{"compound": "monoclinic intermetallic Y₂Pd₃Au₂", "space_group": "No. 12", "method": "r²SCAN", "elastic tensor component C46 [GPa]": -1.8}
{"compound": "tetragonal lithium calcium copper nitride LiCa₂CuN₂", "space_group": "No. 136", "method": "r²SCAN", "elastic tensor component C11 [GPa]": 144, "elastic tensor component C12 [GPa]": 80.9, "elastic tensor component C13 [GPa]": 40.3, "elastic tensor component C33 [GPa]": 137, "elastic tensor component C44 [GPa]": 37.1, "elastic tensor component C66 [GPa]": 77.1}
{"compound": "trigonal intermetallic MgRh₃Ga₂", "space_group": "No. 164", "method": "r²SCAN", "elastic tensor component C11 [GPa]": 316, "elastic tensor component C12 [GPa]": 127, "elastic tensor component C13 [GPa]": 117, "elastic tensor component C33 [GPa]": 322, "elastic tensor component C44 [GPa]": 91.1, "elastic tensor component C14 [GPa]": -3.9}
{"compound": "tetragonal CdAg₂GeS₄", "space_group": "No. 121", "method": "r²SCAN", "elastic tensor component C11 [GPa]": 74.7, "elastic tensor component C12 [GPa]": 55.9, "elastic tensor component C13 [GPa]": 53.7, "elastic tensor component C33 [GPa]": 77.5, "elastic tensor component C44 [GPa]": 20.2, "elastic tensor component C66 [GPa]": 25.3}